Simulation summary

When Al$_5$Co$_2$Ni$_2$Pt [No. 160] is calculated with r²SCAN, the calculated band-gap energy is 0.00 eV.

When In2SeBr2Cl2 [Fmmm] is calculated with r²SCAN, the calculated band-gap energy is 1.27 eV.

When La2GaAl2Pb [P-6m2] is calculated with HSE06, the calculated band-gap energy is 0.00 eV.

When CuGeSr$_2$ [No. 160] is calculated with HSE06, the calculated band-gap energy is 0.00 eV.

We ran HSE06 on MgTe (010) [No. 59] (14.0 Å thin film) and found that its calculated band-gap energy is 3.22 eV. As measured, bulk MgTe (zincblende, F-43m) has a band gap of 3.4 eV (direct, low temperature).

We ran HSE06 on Cu2ZnSnS3Se [Cc] and found that its calculated band-gap energy is 0.00 eV.

We ran HSE06 on RbK5I6 [C2/m] and found that its calculated band-gap energy is 5.00 eV.

When C$_3$H$_6$N$_8$ [No. 2] (pressure: 1 GPa) is calculated with LDA, the calculated band-gap energy is 3.98 eV.

We ran r²SCAN on Sm2ScSi2 [P4/mbm] (remark: 4f levels left out) and found that its calculated band-gap energy is 0.00 eV.

When AsCuO$_6$Pd [No. 163] is calculated with r²SCAN, the calculated band-gap energy is 0.00 eV.

We ran HISS on CdMgSSe (110) [No. 123] (10.9 Å thin film) and found that its calculated band-gap energy is 1.32 eV.

We ran BEEF-vdW on S$_3$SeTa$_8$ [No. 107] and found that its calculated band-gap energy is 0.00 eV.

When C$_{20}$H$_{24}$N$_4$O$_6$ [No. 2] is calculated with HSE06, the calculated band-gap energy is 4.36 eV.

We ran r²SCAN on LiNiSn$_2$ [No. 225] and found that its calculated band-gap energy is 0.00 eV.

We ran vdW-DF2 on Au$_4$LaPd [No. 216] and found that its calculated band-gap energy is 0.00 eV.

When AgAl$_3$Cu$_4$ (11$\bar{2}$0) [No. 156] (5.5 Å thin film) is calculated with HISS, the calculated band-gap energy is 0.00 eV.

We ran HSE06 on GaRbS$_2$ [No. 15] and found that its calculated band-gap energy is 3.85 eV.

When Cm6ReO12 [R-3] is calculated with HSE06, the calculated band-gap energy is 1.84 eV.

When NaCl-type TeZn is calculated with AM05, the calculated band-gap energy is 0.00 eV. In the lab, TeZn (phase not stated) shows a band gap of 2.25 eV (direct, mainly room-temperature values).

When AsNaNpO$_6$ [No. 2] is calculated with HSE06, the calculated band-gap energy is 3.72 eV.

We ran r2SCAN+rVV10 on Co$_3$CuTaTi [No. 160] and found that its calculated band-gap energy is 0.00 eV.

When Ir$_7$Sn [No. 225] (+2.4% strain along the [110] axis, no transverse cell relaxation) is calculated with HSE06, the calculated band-gap energy is 0.00 eV.

We ran HSE06 on BiO$_2$Rb [No. 15] and found that its calculated band-gap energy is 3.06 eV.

When Ca$_2$O$_{16}$Zr$_7$ [No. 148] is calculated with HSE06, the calculated band-gap energy is 5.49 eV.

When PaS$_6$Tl$_2$Y$_2$ [No. 12] is calculated with HSE06, the calculated band-gap energy is 2.05 eV.

When Cu$_2$STe$_2$ [No. 12] is calculated with HSE06, the calculated band-gap energy is 0.00 eV.

When Ba$_2$Mn$_2$O$_8$Sr [No. 166] is calculated with r2SCAN+rVV10, the calculated band-gap energy is 1.70 eV.

We ran r2SCAN+D4 on Cd$_3$MgTe$_4$ [No. 42] and found that its calculated band-gap energy is 1.62 eV.

We ran r2SCAN+rVV10 on C$_{13}$H$_{19}$N$_3$S$_2$ [No. 2] and found that its calculated band-gap energy is 2.04 eV.

When a (010) film of ScPdAu4 (about 9 Å thick (on the ordered crystal's own axes), with Ag for the outermost Au) is calculated with vdW-DF3-opt2, the calculated band-gap energy is 0.00 eV.

When Al$_2$Cu$_2$IrNiTi$_2$ [No. 115] is calculated with r²SCAN, the calculated band-gap energy is 0.00 eV.

We ran r²SCAN on Al$_3$AuSr$_2$ [No. 69] and found that its calculated band-gap energy is 0.00 eV.